Simulation summary

| Formula | Symmetry | Functional | Result |
|---|---|---|---|
| B2 Ca3 Pd1 Pt6 | R-3m | r²SCAN | E_above_hull 0.0 meV atom⁻¹; E_coh 5.62 eV atom⁻¹; density of states at the Fermi level 0.18 per eV per atom; unrenormalized Sommerfeld coefficient γ0 5.3 mJ/(mol K²); mass per unit volume 11.9 g/cm3; formation energy E_f calculated with spin–orbit coupling (SOC) -0.866 eV atom⁻¹ |
| B6 Ba1 Ni12 | R-3m | r²SCAN | vib. entropy (50 K) 19 J/(mol K); vib. entropy (100 K) 97 J/(mol K); vib. entropy (200 K) 274 J/(mol K); vib. entropy (298 K) 418 J/(mol K); vib. entropy (600 K) 714 J/(mol K); vib. entropy (1000 K) 948 J/(mol K) |
| C9 Mo6 Re2 W1 | P-62m | r2SCAN, harmonic | upper-to-lower edge frequency ratio of the lowest phonon band gap (r2SCAN, 1 if no gap) 1.43; zero-point energy (r2SCAN) 81.3 meV atom⁻¹; vibrational contribution to the entropy at 298 K using the r²SCAN functional 252 J/(mol K) |
| Bi1 Co1 Se1 | Pmn21 | r²SCAN | E_above_hull 98 meV atom⁻¹; E_coh 3.32 eV atom⁻¹; density of states at the Fermi level 0.18 per eV per atom; unrenormalized Sommerfeld coefficient γ0 1.26 mJ/(mol K²); mass per unit volume 9.61 g/cm3; formation energy E_f calculated with spin–orbit coupling (SOC) -0.113 eV atom⁻¹ |
| HfSiOTe3 | Cmmm | r2SCAN, harmonic, at constant volume | harmonic vibrational heat capacity at 298 K calculated with r2SCAN 136.8 J/(mol K) |
| SrLa2Te3 | P-3m1 | r2SCAN+rVV10 | E_above_hull 15 meV atom⁻¹; E_coh 4.88 eV atom⁻¹; density of states at the Fermi level 0.44 per eV per atom; unrenormalized Sommerfeld coefficient γ0 6.24 mJ/(mol K²); mass per unit volume 5.96 g/cm3; formation energy E_f calculated with spin–orbit coupling (SOC) -1.886 eV atom⁻¹ |
| Ba3 In1 O9 Ti2 | P-3m1 | r²SCAN | E_above_hull 28 meV atom⁻¹; E_coh 5.86 eV atom⁻¹; density of states at the Fermi level 0.36 per eV per atom; unrenormalized Sommerfeld coefficient γ0 12.8 mJ/(mol K²); mass per unit volume 6.23 g/cm3 |
| Al2 Au1 Cu1 Te4 | I-4 | r2SCAN+rVV10 | vib. entropy (50 K) 62.4 J/(mol K); vib. entropy (100 K) 138.4 J/(mol K); vib. entropy (200 K) 248.0 J/(mol K); vib. entropy (298 K) 321.6 J/(mol K); vib. entropy (600 K) 456.0 J/(mol K); vib. entropy (1000 K) 557.6 J/(mol K) |